## Sc8CoCu2 [C2/m, no. 12]
DFT-r2SCAN results
width of the hyperbolic energy window: 0.00 eV
chroma C*: 2
L*: 75.3
a* (redness/greenness): 2
CIELAB yellow-blue coordinate b*: 0.0
lowest of the three principal plasma energies: 1.23 eV

## CaZnBi2 [P4/nmm]
DFT-r2SCAN results
width of the hyperbolic energy window: 1.03 eV
chroma C*: 10
L*: 75.6
a* (redness/greenness): -4
CIELAB yellow-blue coordinate b*: -9
lowest of the three principal plasma energies: 0.99 eV

## SrHgSn [P63mc, no. 186]
DFT-r2SCAN results
width of the hyperbolic energy window: 0.00 eV
chroma C*: 5
L*: 85
a* (redness/greenness): -2
CIELAB yellow-blue coordinate b*: 5
lowest of the three principal plasma energies: 1.16 eV

## Ba5Al9 [R-3m, no. 166]
DFT-r2SCAN results
width of the hyperbolic energy window: 0.07 eV
chroma C*: 2
L*: 78
a* (redness/greenness): 0.00
CIELAB yellow-blue coordinate b*: -2
lowest of the three principal plasma energies: 1.15 eV

## NaLi2Ga [Fm-3m]
DFT-r2SCAN results
width of the hyperbolic energy window: 0.00 eV
chroma C*: 36
L*: 74
a* (redness/greenness): 35
CIELAB yellow-blue coordinate b*: 7
lowest of the three principal plasma energies: 5.92 eV

## Mo2C [P-31m]
DFT-r2SCAN results
width of the hyperbolic energy window: 0.00 eV
chroma C*: 2
L*: 79
a* (redness/greenness): 0.00
CIELAB yellow-blue coordinate b*: 2
lowest of the three principal plasma energies: 4.62 eV